ordered Ag2Te0.5Se2.5 (space group I4/m)
functional: SevenNet-l3i5 (machine-learned potential)
unit-cell volume: 455.1 Å³
number of atoms in the cell: 20
volume per atom: 22.75 Å³

InTe (space group Fm-3m)
functional: r²SCAN
unit-cell volume (8 atoms): 242.0 Å³
volume per atom: 30.25 Å³

orthorhombic LiMgN
functional: r2SCAN+rVV10
unit-cell volume (12 atoms): 123.1 Å³
volume per atom: 10.26 Å³

TiMoCu intermetallic (space group P4/nmm)
functional: TM
unit-cell volume: 86.35 Å³
number of atoms in the cell: 6

SnMoS2Se2 (space group Pm)
functional: PBE+D3(BJ)
unit-cell volume: 125.9 Å³
number of atoms in the cell: 6

ordered Ga0.5Al0.5Bi (space group P3m1)
functional: SevenNet-l3i5 (machine-learned potential)
unit-cell volume (4 atoms): 133.8 Å³

cobalt germanide Co4Ge (space group I4/m)
functional: r²SCAN
unit-cell volume: 452.8 Å³
number of atoms in the cell: 40

Zr2Mo3C3Sn2 (space group P3m1)
functional: rev-vdW-DF2
unit-cell volume (Z = 1): 179.9 Å³

TiO2-II (space group Pbcn)
functional: PBE
unit-cell volume (12 atoms): 125.9 Å³
volume per atom: 10.49 Å³

H8P2ClF (space group F-43m)
functional: r²SCAN
unit-cell volume: 525.7 Å³
number of formula units Z: 4

PCl2 (space group P-1)
functional: rev-vdW-DF2
unit-cell volume: 161.7 Å³
number of formula units Z: 2

W2NiPt (space group Pmm2)
functional: PBEsol
unit-cell volume (Z = 1): 56.51 Å³
volume per atom: 14.13 Å³

YAgMnBr6 (space group Pnn2)
functional: r2SCAN+U+rVV10
unit-cell volume (Z = 2): 515.0 Å³
volume per atom: 28.61 Å³

Co4AuSn5 (space group P4/mmm)
functional: PBEsol
unit-cell volume: 162.7 Å³
number of atoms in the cell: 10

Cs2ZrO3 (space group Cmcm)
functional: r2SCAN+rVV10
unit-cell volume (24 atoms): 510.5 Å³

half-Heusler MnNiAs
functional: r²SCAN
unit-cell volume (12 atoms): 176.3 Å³
volume per atom: 14.69 Å³

Be2CdS2Se (space group Cmc2_1)
functional: r²SCAN
unit-cell volume (Z = 4): 438.2 Å³
volume per atom: 18.26 Å³

enargite Cu3AsS4
functional: PBEsol
unit-cell volume (16 atoms): 283.2 Å³

GaBNAs (space group P3m1)
functional: PBEsol
unit-cell volume: 50.69 Å³
number of atoms in the cell: 4
volume per atom: 12.67 Å³

TaW2Nb intermetallic (space group C2/m)
functional: HISS
unit-cell volume: 133.1 Å³
number of formula units Z: 2

LaYCuAg (space group F-43m)
functional: r²SCAN
unit-cell volume (Z = 4): 390.1 Å³
volume per atom: 24.38 Å³

bcc Sn (space group Im-3m)
functional: WC
unit-cell volume (2 atoms): 52.65 Å³

Co2SbAsS2 (space group P2_1)
functional: r²SCAN
unit-cell volume (Z = 2): 185.8 Å³

MnP-type MoAs (space group Pnma)
functional: r²SCAN
unit-cell volume: 130.1 Å³
number of atoms in the cell: 8